First-principles data

Ta2CTe2 [P3m1] by vdW-DF-cx -> depth of a free layer's highest filled level below the vacuum's 4.18 eV, step in the vacuum level across a free layer 0.10 eV, computed excess of a free layer's band gap over the crystal's 0.00 eV, net moment of a free layer 0 μB per nm², exfoliation energy 26.3 meV/Å²